Calculated properties

Crystal	Space group	Case	Theory	Result
Mg3B7O13F	R3c	at 300 K	r2SCAN	κ_lat (a axis) 15 W/m-K; κL along b 15 W/m-K; κL,c 16 W/m-K
Ni2Mn3O8	C2/m	at 600 K	r²SCAN+U	lattice heat conductivity 12 W/m-K; lattice contribution to thermal conductivity in the isotopically pure limit 12 W/m-K; lattice thermal conductivity κL for 100 nm grains 7.7 W/m-K; phonon thermal diffusivity 3.2 mm²/s; CV per unit volume 3.78 MJ/(m³ K); specific-heat-weighted anharmonic phonon linewidth in percent of frequency 1.8
cesium neodymium oxide (CsNdO₂)	P6₃/mmc	temperature: 600 K	r2SCAN	κ_lat (a axis) 2.9 W/m-K; κL along b 2.9 W/m-K; κL,c 1.9 W/m-K
ZnRuSbO6	P42nm	at 600 K	r2SCAN	κ_lat (a axis) 6.0 W/m-K; κL along b 6.0 W/m-K; κL,c 6.7 W/m-K
ScPSe₂S₂	P1̄	temperature: 300 K	r²SCAN+rVV10	κ_lat (a axis) 3.2 W/m-K; κL along b 2.2 W/m-K; κL,c 0.81 W/m-K
Ca3GaP3	Cmce	at 600 K	r2SCAN	lattice heat conductivity 1.6 W/m-K; lattice contribution to thermal conductivity in the isotopically pure limit 1.6 W/m-K; lattice thermal conductivity κL for 100 nm grains 1.2 W/m-K; phonon thermal diffusivity 0.90 mm²/s; CV per unit volume 1.74 MJ/(m³ K); specific-heat-weighted anharmonic phonon linewidth in percent of frequency 4.7
Li₂BaMg(PO₄)₂	P3̄	temperature: 600 K	r2SCAN	κ_lat (a axis) 2.0 W/m-K; κL along b 2.0 W/m-K; κL,c 1.4 W/m-K
bismuth oxide (Bi₄O₇)	P1̄	temperature: 300 K	r2SCAN	lattice heat conductivity 1.1 W/m-K; lattice contribution to thermal conductivity in the isotopically pure limit 1.1 W/m-K; lattice thermal conductivity κL for 100 nm grains 1.0 W/m-K; phonon thermal diffusivity 0.48 mm²/s; CV per unit volume 2.25 MJ/(m³ K); specific-heat-weighted anharmonic phonon linewidth in percent of frequency 6.3
Cu₄MnSi₂S₇	C2	temperature: 600 K	r2SCAN	lattice heat conductivity 2.1 W/m-K; lattice contribution to thermal conductivity in the isotopically pure limit 2.1 W/m-K; lattice thermal conductivity κL for 100 nm grains 1.3 W/m-K; phonon thermal diffusivity 0.95 mm²/s; CV per unit volume 2.23 MJ/(m³ K); specific-heat-weighted anharmonic phonon linewidth in percent of frequency 7.2
cesium potassium gold oxide (CsK₂AuO₂)	Pnma	temperature: 300 K	r2SCAN	κ_lat (a axis) 0.89 W/m-K; κL along b 0.83 W/m-K; κL,c 0.85 W/m-K
IrSiTe	P2₁/c	temperature: 600 K	r2SCAN	κ_lat (a axis) 12 W/m-K; κL along b 14 W/m-K; κL,c 14 W/m-K
ZrGeTe₄	Cmc2₁	temperature: 600 K	r²SCAN+rVV10	lattice heat conductivity 1.8 W/m-K; lattice contribution to thermal conductivity in the isotopically pure limit 1.8 W/m-K; lattice thermal conductivity κL for 100 nm grains 1.3 W/m-K; phonon thermal diffusivity 1.3 mm²/s; CV per unit volume 1.37 MJ/(m³ K); specific-heat-weighted anharmonic phonon linewidth in percent of frequency 3.0
rubidium gadolinium oxide (RbGdO₂)	R3̄m	temperature: 600 K	r2SCAN	lattice heat conductivity 3.1 W/m-K; lattice contribution to thermal conductivity in the isotopically pure limit 3.1 W/m-K; lattice thermal conductivity κL for 100 nm grains 2.7 W/m-K; phonon thermal diffusivity 1.4 mm²/s; CV per unit volume 2.27 MJ/(m³ K); specific-heat-weighted anharmonic phonon linewidth in percent of frequency 4.8
Mn2CrSbO6	P21/c	at 600 K	r²SCAN+U	κ_lat (a axis) 2.2 W/m-K; κL along b 2.3 W/m-K; κL,c 2.4 W/m-K
ordered Mg₀.₇₅Cd₀.₂₅O	Pmn2₁	temperature: 300 K	r2SCAN	κ_lat (a axis) 20 W/m-K; κL along b 19 W/m-K; κL,c 25 W/m-K
thallium copper zirconium sulfide (TlCuZrS₃)	Cmcm	temperature: 300 K	r2SCAN	κ_lat (a axis) 2.5 W/m-K; κL along b 0.44 W/m-K; κL,c 2.0 W/m-K
InGeF₇	P2₁	temperature: 600 K	r2SCAN	lattice heat conductivity 1.4 W/m-K; lattice contribution to thermal conductivity in the isotopically pure limit 1.4 W/m-K; lattice thermal conductivity κL for 100 nm grains 1.4 W/m-K; phonon thermal diffusivity 0.44 mm²/s; CV per unit volume 3.20 MJ/(m³ K); specific-heat-weighted anharmonic phonon linewidth in percent of frequency 7.3
SrCaTi₂Ge₂O₁₀	P2₁	temperature: 300 K	r2SCAN	lattice heat conductivity 3.3 W/m-K; lattice contribution to thermal conductivity in the isotopically pure limit 3.3 W/m-K; lattice thermal conductivity κL for 100 nm grains 2.7 W/m-K; phonon thermal diffusivity 1.3 mm²/s; CV per unit volume 2.50 MJ/(m³ K); specific-heat-weighted anharmonic phonon linewidth in percent of frequency 2.8
BaRhSbO₆	P312	temperature: 600 K	r2SCAN	κ_lat (a axis) 2.9 W/m-K; κL along b 2.9 W/m-K; κL,c 1.4 W/m-K
CaAgF4	I4/mcm	at 300 K	r2SCAN	lattice heat conductivity 4.1 W/m-K; lattice contribution to thermal conductivity in the isotopically pure limit 4.1 W/m-K; lattice thermal conductivity κL for 100 nm grains 2.9 W/m-K; phonon thermal diffusivity 1.5 mm²/s; CV per unit volume 2.67 MJ/(m³ K); specific-heat-weighted anharmonic phonon linewidth in percent of frequency 3.0
Ti3Ni4Bi4	I-42m	at 600 K	r2SCAN	lattice heat conductivity 3.7 W/m-K; lattice contribution to thermal conductivity in the isotopically pure limit 3.8 W/m-K; lattice thermal conductivity κL for 100 nm grains 2.4 W/m-K; phonon thermal diffusivity 1.8 mm²/s; CV per unit volume 2.08 MJ/(m³ K); specific-heat-weighted anharmonic phonon linewidth in percent of frequency 1.1
Na2TeO4	Pbcn	at 300 K	r2SCAN	lattice heat conductivity 1.4 W/m-K; lattice contribution to thermal conductivity in the isotopically pure limit 1.4 W/m-K; lattice thermal conductivity κL for 100 nm grains 1.3 W/m-K; phonon thermal diffusivity 0.57 mm²/s; CV per unit volume 2.47 MJ/(m³ K); specific-heat-weighted anharmonic phonon linewidth in percent of frequency 4.8
VB2O4	C2/c	at 600 K	r²SCAN+U	κ_lat (a axis) 16 W/m-K; κL along b 18 W/m-K; κL,c 23 W/m-K
strontium hydride bromide	P4/nmm	temperature: 300 K	r2SCAN	lattice heat conductivity 3.4 W/m-K; lattice contribution to thermal conductivity in the isotopically pure limit 3.5 W/m-K; lattice thermal conductivity κL for 100 nm grains 2.9 W/m-K; phonon thermal diffusivity 2.4 mm²/s; CV per unit volume 1.43 MJ/(m³ K); specific-heat-weighted anharmonic phonon linewidth in percent of frequency 2.7